Calculated properties

According to r2SCAN meta-GGA, carbon in an interstitial position in Pd27Ir3Y10 (I4/m, No. 87) has a binding energy of one added C atom of 1.04 eV, a volume that one added C atom takes up of 6.3 Å³ and a change of the cell's net moment with one C atom added of 3.08 μB.

According to r2SCAN meta-GGA, the carbon self-interstitial in Hf5CN4 (R-3m, No. 166) (remark: with one N atom pushed out of its site) has a binding energy of one added C atom of -3.77 eV and a volume that one added C atom takes up of 11.7 Å³.

According to r2SCAN meta-GGA, interstitial C in ScNi4Ge2 (P42/mnm) has a binding energy of one added C atom of -1.72 eV, a volume that one added C atom takes up of 8.4 Å³ and a change of the cell's net moment with one C atom added of 0.00 μB.